[r²SCAN+rVV10] Y4Se3 (#166): G = 35.8 GPa, Young's modulus = 92.2 GPa, Poisson ratio (ν) = 0.29, theoretical density = 5.51 g/cm3, hydrostatic bulk modulus = 72.8 GPa, universal anisotropy index A^U = 0.18
[optB88-vdW] HgInTeI (P3m1), +1.6% biaxial strain in the (0001) plane: total energy per atom referenced to zero strain = 2.447 meV atom⁻¹, mean in-plane normal stress in the tension-positive convention = 0.608 GPa
[strained cells' stresses (r²SCAN)] SrZn2As2 (#164), temperature: 600, bands: hse06, carriers: electrons, doping: 19: longitudinal elastic constant cl (input to AMSET) = 113 GPa
[GFN1-xTB (tight binding)] Ga2Al3As5 (#8): Debye temperature from elastic constants = 302.3 K
[DFT-r2SCAN] Sc3NiGe3 (#12): free-carrier plasma frequency = 2.56 eV, root mean square (RMS) electron velocity on the Fermi surface = 3.21 ×10⁵ m/s, ρλ = 25.1 ×10⁻¹⁶ Ω m², lowest plasma frequency ωp = 2.25 eV, maximum plasma energy ħω_p = 3.09 eV, resistivity × MFP along the best axis = 18.2 ×10⁻¹⁶ Ω m²
[r²SCAN+rVV10] HgCdSe2(110) surface (#122), terminated by HgCdSe2 over HgCdSe2, from the bulk band edges: surface EA = 5.56 eV
[DFT-r2SCAN] CrCoH (#51): mean Bader effective charge QB of Cr = 0.81 e, mean Bader effective charge QB of Co = -0.32 e, mean Bader effective charge QB of H = -0.48 e
[DFT-r2SCAN] PdAsSe (#14): ε″ (interband, 0.5 eV) = 61, ε″ (interband, 0.75 eV) = 38, ε″ (interband, 1 eV) = 20, ε″ (interband, 1.25 eV) = 18, ε″ (interband, 1.5 eV) = 17, ε″ (interband, 2 eV) = 18
[DFT-PBEsol] vacancy-ordered double perovskite Cs2PdI6: Voigt–Reuss–Hill shear modulus = 5.54 GPa, modulus of elasticity (Hill average) = 14.46 GPa, elastic stiffness coefficient c11 = 16.39 GPa, elastic stiffness coefficient c12 = 10.43 GPa, elastic stiffness coefficient c44 = 8.37 GPa, Poisson's ratio (Voigt–Reuss–Hill average) = 0.306
[DFT-r2SCAN] Nd3Ag4Sn4 (Immm): DOS(EF) (with SOC) = 0.21 per eV per atom
[r²SCAN with HSE06 band edges] Zr3O3N2 (#63), zirconium interstitial (remark: further charges may be stable): FWHM at 300 K of the luminescence from hole capture by a centre of charge +3 = 0.54 eV
[HSE06 with spin–orbit coupling] Th2N2Te (#139), hole transport: largest ratio of power factor to scattering time at 300 K with a thermopower of at least 100 μV/K in magnitude = 2.9 ×10¹⁰ W/(m K² s), largest ratio of power factor to scattering time at 600 K with a thermopower of at least 100 μV/K in magnitude = 23 ×10¹⁰ W/(m K² s)
[DFT-r2SCAN] ZrNiRhAu (#47): ρ × λ (worst axis) = 50.3 ×10⁻¹⁶ Ω m²
[DFT-r2SCAN] Cu2BeSiS4 (#121) (remark: signs depend on the cell's orientation): second-order NLO tensor element d14 = -5.85 pm/V
[MS0] LiVOsSn (#216), in the unit cell of LiNbOsSn: calculated band-gap energy = 0.43 eV
[DFT-r2SCAN] La3Ni2Pt2Ge4 (#71): ρ × λ (worst axis) = 29.8 ×10⁻¹⁶ Ω m²